Calculated properties

monoclinic InAsSe (Pm, no. 6) by r2SCAN+rVV10 => bulk modulus 23 GPa
cubic Ca₆PtO₈ (Fm-3m, no. 225), conduction electrons by r2SCAN+SOC => Seebeck coefficient at 900 K (doping 1e+18 per cm³) -701 μV/K, Seebeck coefficient at 900 K (doping 1e+19 per cm³) -503 μV/K, Seebeck coefficient at 900 K (doping 1e+20 per cm³) -306 μV/K, Seebeck coefficient at 900 K (doping 1e+21 per cm³) -124 μV/K
F-43m AlP(110)/R-3m B₆P(01-12) interface by r2SCAN+rVV10 => work of separation 2.26 J/m², shortest distance across 1.94 Å, interface dipole 0.26 eV
huntite-type holmium aluminum borate, substitutional fluorine impurity at the oxygen site, Wyck. 9e, frac. coords [0.85, 0, 0.5] by r2SCAN with HSE06 band edges => unpaired electrons (charge +1) 0.00, unpaired electrons (charge 0) 1, unpaired electrons (charge -1) 0.00
monoclinic BaBiO(BO₃) (C2/m, no. 12) by r2SCAN => energy above hull 16 meV/atom, cohesive energy 5.51 eV/atom, density 6.38 g/cm³, formation energy with spin-orbit coupling -2.330 eV/atom
tetragonal Nd₂Fe₂O₃Se₂ (I4/mmm, no. 139) by r2SCAN => highest phonon frequency 560 cm-1, mean phonon frequency 224 cm-1, Debye temperature of the mean phonon frequency 429 K, widest phonon gap 9 cm-1, zero point energy 41.6 meV/atom, isochoric specific heat at 298 K 0.328 J/(g K)
rhombohedral Sc₈C₃OSe₄ (R-3m, no. 166) by r2SCAN => volume 16.0 Å³/atom
R3m BaTiO₃(11-20)/Cc BiScO₃(010) interface by r2SCAN+rVV10 with HSE06 band edges => valence offset (film less substrate) -0.46 eV
2H-niobium diselenide by r2SCAN+rVV10 => density 6.14 g/cm³, energy above competing phases -46 meV/atom, cohesive energy 5.07 eV/atom, states at Fermi level 0.28 per eV per atom; vs experiment: density = 6480 kg/m³
a-Zr₀.₈₃Hf₀.₁₇Ox by r2SCAN+rVV10 (remark: a learned potential made the glass) => electronic dielectric constant 4.59, static dielectric constant 21.7
rhombohedral RbKO (R-3m, no. 166) by vdW-DF3-opt2 => net magnetic moment 0.00 μB/atom
tetragonal hafnium silicate (I4₁/amd, no. 141), substitutional phosphorus impurity at the silicon site paired with a substitutional yttrium impurity at the hafnium site by HSE06 (remark: some electrons of P_Si–Y_Hf(-4) may be the host's own; P_Si–Y_Hf(-4) may not be converged) => transition level above valence band (-2/-4) 6.81 eV, transition level below conduction band (-2/-4) 0.43 eV